Calculated properties

Ba2NiIrGa6 in R-3m by r2SCAN => volume of the conventional unit cell (hexagonal axes) 645.6 Å³, number of formula units Z 3
BaCoNi4As3 in Cmcm by r2SCAN => volume of the conventional unit cell (36 atoms) 557.6 Å³
Li3Cd3Ga2Nb4O8 in P-3m1 by r2SCAN => volume of the conventional unit cell (20 atoms) 251.6 Å³
Cr2B3 in Cmcm by optB86b-vdW => volume of the conventional unit cell (20 atoms) 156.2 Å³, volume per atom 7.809 Å³
SiB2S in I-42d by r2SCAN => volume of the conventional unit cell 193.0 Å³, number of atoms in the cell 16
InGa2B2Bi5 in R3m by r2SCAN => volume of the conventional unit cell (hexagonal axes, Z = 3) 860.6 Å³, volume per atom 28.69 Å³
K2CdSnS4 in I-4 by r2SCAN => volume of the conventional unit cell 461.6 Å³, number of formula units Z 2
Ag3Cu3Al2 in R-3m by PBEsol => volume of the conventional unit cell (hexagonal axes, Z = 3) 339.6 Å³, volume per atom 14.15 Å³